{"formula": "cubic Cu3AsSe4", "sg": "No. 215", "case": "at 0.5 gigapascals", "xc": "r2SCAN", "wavenumber of the lowest-lying optical phonon at the Brillouin zone centre (negative if imaginary) [cm-1]": 61.95}
{"formula": "monoclinic SrGeNb2O8", "sg": "No. 12", "case": "ε_biax = -3% in the (001) plane, all other strains zero", "xc": "r2SCAN", "wavenumber of the lowest-lying optical phonon at the Brillouin zone centre (negative if imaginary) [cm-1]": 30.62}
{"formula": "orthorhombic LuScIn2N4", "sg": "No. 65", "xc": "PBEsol", "wavenumber of the lowest-lying optical phonon at the Brillouin zone centre (negative if imaginary) [cm-1]": 97.75}
{"formula": "SrThBr6", "sg": "R-3", "case": "on the lattice of SrThCl6", "xc": "PET-MAD-S 1.6 (machine-learned potential)", "wavenumber of the lowest-lying optical phonon at the Brillouin zone centre (negative if imaginary) [cm-1]": 31.91}
{"formula": "monoclinic Ba2Ag5LaSe5S", "sg": "No. 8", "case": "biaxially strained by -1% in the (010) plane", "xc": "r2SCAN", "wavenumber of the lowest-lying optical phonon at the Brillouin zone centre (negative if imaginary) [cm-1]": 32.20, "one-third of the trace of the high-frequency dielectric tensor": 7.036, "long-wavelength index of refraction (isotropic average)": 2.653}
{"formula": "OsNi5", "sg": "Cmmm", "xc": "PBEsol", "wavenumber of the lowest-lying optical phonon at the Brillouin zone centre (negative if imaginary) [cm-1]": 162.6}
{"formula": "tetragonal ordered InP0.8As0.2", "sg": "No. 82", "xc": "PBEsol", "wavenumber of the lowest-lying optical phonon at the Brillouin zone centre (negative if imaginary) [cm-1]": 66.81, "lattice thermal conductivity (κxx + κyy + κzz)/3 at 300 K [W/(m·K)]": 38.26, "lattice thermal conductivity perpendicular to the c axis at 300 K [W/(m·K)]": 38.47, "phonon thermal conductivity along the c-axis at 300 K [W/(m·K)]": 37.83, "κl,avg (300 K, no isotope scattering) [W/(m·K)]": 38.44}
{"formula": "tetragonal ScHfIr2", "sg": "No. 139", "xc": "PET-OMat-S (machine-learned potential)", "wavenumber of the lowest-lying optical phonon at the Brillouin zone centre (negative if imaginary) [cm-1]": 99.22}
{"formula": "orthorhombic ZrNb3FeN5", "sg": "No. 44", "xc": "PET-OMat-S (machine-learned potential)", "wavenumber of the lowest-lying optical phonon at the Brillouin zone centre (negative if imaginary) [cm-1]": -63.29}
{"formula": "trigonal La3In2Ga", "sg": "No. 164", "xc": "r2SCAN", "wavenumber of the lowest-lying optical phonon at the Brillouin zone centre (negative if imaginary) [cm-1]": 59.34}
{"formula": "trigonal Sn2TiS2Se4", "sg": "No. 164", "xc": "r2SCAN+D3(BJ)", "wavenumber of the lowest-lying optical phonon at the Brillouin zone centre (negative if imaginary) [cm-1]": -57.76}
{"formula": "tetragonal LaGaSi", "sg": "No. 109", "xc": "PBEsol", "wavenumber of the lowest-lying optical phonon at the Brillouin zone centre (negative if imaginary) [cm-1]": 63.64}